Y2Co2B2C (C2/m, #12) by DFT-r2SCAN => yttrium 4d density of states at the Fermi energy per eV per yttrium atom 0.39, cobalt 3d density of states at the Fermi energy per eV per cobalt atom 0.62, boron 2p density of states at the Fermi energy per eV per boron atom 0.18, carbon 2p density of states at the Fermi energy per eV per carbon atom 0.27
La2Y2CSb2 (I4/mmm, #139) by r2SCAN+rVV10 => lanthanum 5d density of states at the Fermi energy per eV per lanthanum atom 1.55, lanthanum 4f density of states at the Fermi energy per eV per lanthanum atom 0.13, yttrium 4d density of states at the Fermi energy per eV per yttrium atom 0.87, carbon 2p density of states at the Fermi energy per eV per carbon atom 0.16, antimony 5s density of states at the Fermi energy per eV per antimony atom 0.007, antimony 5p density of states at the Fermi energy per eV per antimony atom 0.083
HfTa2Rh5 (Pbam, #55) by DFT-r2SCAN => hafnium 5d density of states at the Fermi energy per eV per hafnium atom 1.10, tantalum 5d density of states at the Fermi energy per eV per tantalum atom 0.79, rhodium 4d density of states at the Fermi energy per eV per rhodium atom 0.50
Fe2RhO (P3m1, #156) by DFT-r2SCAN => iron 3d density of states at the Fermi energy per eV per iron atom 0.85, rhodium 4d density of states at the Fermi energy per eV per rhodium atom 0.62, oxygen 2p density of states at the Fermi energy per eV per oxygen atom 0.098
CaRh2B2N (I4/mmm) by DFT-r2SCAN => calcium 3d density of states at the Fermi energy per eV per calcium atom 0.079, rhodium 4d density of states at the Fermi energy per eV per rhodium atom 0.43, boron 2p density of states at the Fermi energy per eV per boron atom 0.15, nitrogen 2p density of states at the Fermi energy per eV per nitrogen atom 0.093
K2Zn3AlF12 (R-3m, #166) by DFT-r2SCAN => zinc 3d density of states at the Fermi energy per eV per zinc atom 0.22, aluminum 3p density of states at the Fermi energy per eV per aluminum atom 0.00, fluorine 2p density of states at the Fermi energy per eV per fluorine atom 0.098
SrCuMnSe3 (Cmcm, #63) by DFT-r2SCAN => strontium 4d density of states at the Fermi energy per eV per strontium atom 0.093, copper 3d density of states at the Fermi energy per eV per copper atom 0.47, manganese 3d density of states at the Fermi energy per eV per manganese atom 0.33, selenium 4p density of states at the Fermi energy per eV per selenium atom 0.58
KNb4O5F (P4/mmm) by DFT-r2SCAN => niobium 4d density of states at the Fermi energy per eV per niobium atom 0.44, oxygen 2p density of states at the Fermi energy per eV per oxygen atom 0.027, fluorine 2p density of states at the Fermi energy per eV per fluorine atom 0.032
Pu2RuAg (P4/mmm, #123) by DFT-r2SCAN => plutonium 6d density of states at the Fermi energy per eV per plutonium atom 0.27, plutonium 5f density of states at the Fermi energy per eV per plutonium atom 1.46, ruthenium 4d density of states at the Fermi energy per eV per ruthenium atom 0.55, silver 4d density of states at the Fermi energy per eV per silver atom 0.023
MgNi6Al8 (R-3, #148) by DFT-r2SCAN => nickel 3d density of states at the Fermi energy per eV per nickel atom 0.25, aluminum 3p density of states at the Fermi energy per eV per aluminum atom 0.22
Sr2AuIn5 (Cmcm) by DFT-r2SCAN => strontium 4d density of states at the Fermi energy per eV per strontium atom 0.39, gold 5d density of states at the Fermi energy per eV per gold atom 0.046, indium 5s density of states at the Fermi energy per eV per indium atom 0.056, indium 5p density of states at the Fermi energy per eV per indium atom 0.29
FeRh2Ir5 (I4/mmm) by DFT-r2SCAN => iron 3d density of states at the Fermi energy per eV per iron atom 0.46, rhodium 4d density of states at the Fermi energy per eV per rhodium atom 0.97, iridium 5d density of states at the Fermi energy per eV per iridium atom 0.83
In4GaS6 (Cc, #9) by r2SCAN+rVV10 => indium 5s density of states at the Fermi energy per eV per indium atom 0.17, indium 5p density of states at the Fermi energy per eV per indium atom 0.056, gallium 4s density of states at the Fermi energy per eV per gallium atom 0.002, gallium 4p density of states at the Fermi energy per eV per gallium atom 0.014, sulfur 3p density of states at the Fermi energy per eV per sulfur atom 0.082
V11Pt (Immm, #71) by DFT-r2SCAN => vanadium 3d density of states at the Fermi energy per eV per vanadium atom 0.95, platinum 5d density of states at the Fermi energy per eV per platinum atom 0.14
Y6RhSe5 (C2/m) by DFT-r2SCAN => yttrium 4d density of states at the Fermi energy per eV per yttrium atom 0.88, rhodium 4d density of states at the Fermi energy per eV per rhodium atom 0.24, selenium 4p density of states at the Fermi energy per eV per selenium atom 0.076
Ir3Ga5 (P-4n2, #118) by DFT-r2SCAN => iridium 5d density of states at the Fermi energy per eV per iridium atom 0.12, gallium 4s density of states at the Fermi energy per eV per gallium atom 0.007, gallium 4p density of states at the Fermi energy per eV per gallium atom 0.026
Rb3Ce2PaTe6 (C2/m) by r2SCAN+rVV10 => cerium 5d density of states at the Fermi energy per eV per cerium atom 0.47, cerium 4f density of states at the Fermi energy per eV per cerium atom 1.79, protactinium 6d density of states at the Fermi energy per eV per protactinium atom 0.54, protactinium 5f density of states at the Fermi energy per eV per protactinium atom 2.33, tellurium 5s density of states at the Fermi energy per eV per tellurium atom 0.003, tellurium 5p density of states at the Fermi energy per eV per tellurium atom 0.033
CaPd8Zn4 (I4/mmm, #139) by DFT-r2SCAN => calcium 3d density of states at the Fermi energy per eV per calcium atom 0.21, palladium 4d density of states at the Fermi energy per eV per palladium atom 0.23, zinc 3d density of states at the Fermi energy per eV per zinc atom 0.007
Ba2Ag3ZnSb4 (P-4m2) by r2SCAN+rVV10 => barium 5d density of states at the Fermi energy per eV per barium atom 0.11, silver 4d density of states at the Fermi energy per eV per silver atom 0.035, zinc 3d density of states at the Fermi energy per eV per zinc atom 0.002, antimony 5s density of states at the Fermi energy per eV per antimony atom 0.023, antimony 5p density of states at the Fermi energy per eV per antimony atom 0.23
Cu2AuZn2 (C2/m, #12) by DFT-r2SCAN => copper 3d density of states at the Fermi energy per eV per copper atom 0.069, gold 5d density of states at the Fermi energy per eV per gold atom 0.051, zinc 3d density of states at the Fermi energy per eV per zinc atom 0.006
Zr4IrBi2 (I4/mcm, #140) by DFT-r2SCAN => zirconium 4d density of states at the Fermi energy per eV per zirconium atom 0.59, iridium 5d density of states at the Fermi energy per eV per iridium atom 0.26, bismuth 6s density of states at the Fermi energy per eV per bismuth atom 0.003, bismuth 6p density of states at the Fermi energy per eV per bismuth atom 0.053
ScNi2Ge (P63/mmc) by DFT-r2SCAN => scandium 3d density of states at the Fermi energy per eV per scandium atom 0.58, nickel 3d density of states at the Fermi energy per eV per nickel atom 0.34, germanium 4s density of states at the Fermi energy per eV per germanium atom 0.017, germanium 4p density of states at the Fermi energy per eV per germanium atom 0.39
HfZrGeC (P-6m2, #187) by DFT-r2SCAN => hafnium 5d density of states at the Fermi energy per eV per hafnium atom 0.41, zirconium 4d density of states at the Fermi energy per eV per zirconium atom 0.62, germanium 4s density of states at the Fermi energy per eV per germanium atom 0.012, germanium 4p density of states at the Fermi energy per eV per germanium atom 0.24, carbon 2p density of states at the Fermi energy per eV per carbon atom 0.047
La2Y3Au2 (C2/m, #12) by DFT-r2SCAN => lanthanum 5d density of states at the Fermi energy per eV per lanthanum atom 1.01, lanthanum 4f density of states at the Fermi energy per eV per lanthanum atom 0.13, yttrium 4d density of states at the Fermi energy per eV per yttrium atom 0.93, gold 5d density of states at the Fermi energy per eV per gold atom 0.069